| Crystal | Symmetry | Theory | Unit cell volume (12 atoms) [Å³] | Volume per atom [Å³] |
|---|---|---|---|---|
| AlP₂N₃ | P-3m1, no. 164 | r2SCAN+rVV10 | 145.1 | 12.09 |